DFT results

According to r2SCAN shifted to the HSE06 gap, Fr$_2$ZnF$_6$ (space group Fm-3m) has an α at 589 nm (direct transitions only) of 3.2 per μm and an ideal solar conversion efficiency of a 0.5 micron thick PV cell without phonon-assisted absorption of 19.9 %.
According to r2SCAN shifted to the HSE06 gap+SOC, AgBi$_5$Te$_8$ (space group F-43m) has an α at 589 nm (direct transitions only) of 50 per μm and an ideal solar conversion efficiency of a 0.5 micron thick PV cell without phonon-assisted absorption of 19.6 %.